Calculated properties

compound	symmetry	method	remark	total magnetic moment [μB/formula unit]
Fe-Pt compound FePt<sub>3</sub>	P4/mmm	DFT (LDA)	not the ground state	3.40
Nb3VO8	C2/m	DFT-PBEsol	another spin order may be lower	2.78
potassium trimolybdate (K<sub>2</sub>Mo<sub>3</sub>O<sub>10</sub>)	C2/c	DFT (r2SCAN)	-	0.00
FeCr(PO<sub>4</sub>)<sub>2</sub>	R3	r2SCAN+U	-	0.67
LiLu<sub>2</sub>AgMg<sub>8</sub>S<sub>12</sub>	C2	DFT (r2SCAN)	-	0.00
La3NbS5	P21/m	r2SCAN+rVV10	-	0.00
TiTaRu2	Fm-3m	DFT (r2SCAN)	-	0.00
antiperovskite MgNi<sub>3</sub>C	-	DFT (LDA)	-	0.00
Cu<sub>2</sub>Mg<sub>11</sub>S<sub>12</sub> (copper magnesium sulfide)	R-3m	DFT (r2SCAN)	-	0.00
Cs<sub>16</sub>Li<sub>16</sub>Co<sub>7</sub>O<sub>28</sub>(SO<sub>4</sub>)	P1	r2SCAN+U	the magnetic order is undecided	5.00
CuMnGaO<sub>3</sub> (copper manganese gallium oxide)	P3m1	r2SCAN+U	-	0.00
kamiokite (Fe<sub>2</sub>Mo<sub>3</sub>O<sub>8</sub>)	-	MS2	-	0.00
Cu<sub>2</sub>MnGeTe<sub>2</sub>S<sub>2</sub>	Fmm2	DFT (r2SCAN)	-	0.00
Zr-Ir-Zn compound ZrIrZn	Pnma	DFT (r2SCAN)	-	0.00
CsMoCl<sub>3</sub> (cesium molybdenum chloride)	C2/c	r2SCAN+U+rVV10	-	0.00
Cs<sub>3</sub>CrO<sub>3</sub> (cesium chromium oxide)	P2<sub>1</sub>3	PBE+U	another spin order may be lower	3.00